Simulation summary

Formula, Symmetry, Functional, Remark, Result
VSc2Li3O6, P-1, r²SCAN+U, -, energy above hull 39 meV/atom; density 3.65 g/cm³
SmPm2K3O6, C2/m, r²SCAN, 4f levels left out, energy above hull 0.0 meV/atom; density 5.23 g/cm³
ZnWF6, R-3, r²SCAN+U, -, energy above hull 0.0 meV/atom; density 5.71 g/cm³
VRb3Cl6, C2/c, r²SCAN+U+rVV10, -, energy above hull 0.0 meV/atom; density 3.04 g/cm³
Rb2B4O5(OH)4·H2O, P-1, r²SCAN, -, energy above hull 0.0 meV/atom; cohesive energy 5.08 eV/atom; density 2.65 g/cm³
KTlS, P21/m, r²SCAN+rVV10, -, energy above hull 0.0 meV/atom; cohesive energy 3.00 eV/atom; density 4.97 g/cm³; formation energy with spin-orbit coupling -0.850 eV/atom
Bi2Sr4S, Cmce, r²SCAN+rVV10, -, energy above hull 58 meV/atom; cohesive energy 3.73 eV/atom; density 5.07 g/cm³; formation energy with spin-orbit coupling -1.434 eV/atom
MnNiAc2O6, C2/m, r²SCAN+U, -, energy above hull 0.0 meV/atom; density 9.07 g/cm³; formation energy with spin-orbit coupling -2.839 eV/atom
Cd2MgTl3F9, P-3m1, r²SCAN, -, energy above hull 0.0 meV/atom; cohesive energy 3.74 eV/atom; density 7.27 g/cm³; formation energy with spin-orbit coupling -2.494 eV/atom
Na5Br4Cl, Immm, r²SCAN+rVV10, -, energy above hull 5 meV/atom; cohesive energy 3.16 eV/atom; density 3.14 g/cm³
ordered K0.5Na0.5TlCl2, P2/m, r²SCAN+rVV10, -, energy above hull 41 meV/atom; cohesive energy 3.18 eV/atom; density 4.38 g/cm³; formation energy with spin-orbit coupling -1.631 eV/atom
Ce2HfSe5, Pnma, r²SCAN, -, energy above hull 0.0 meV/atom; cohesive energy 5.35 eV/atom; density 7.18 g/cm³; formation energy with spin-orbit coupling -1.974 eV/atom